[DFT (PBEsol)] AgCu₂Al (Ama2): density of states within about 0.2 eV of the Fermi energy = 0.307 states/eV per atom